DFT results

Rb₂NaZnBi₂ (space group Ibam) was studied in r²SCAN+rVV10, where its E_hull equals 49 meV/atom, its cohesive energy equals 1.98 eV per atom, its density of states at the Fermi energy equals 0.56 per eV per atom, its unrenormalized Sommerfeld coefficient γ0 equals 7.92 mJ/(mol K²), its mass per unit volume equals 5.25 g cm⁻³ and its formation energy E_f calculated with spin–orbit coupling (SOC) equals -0.423 eV per atom.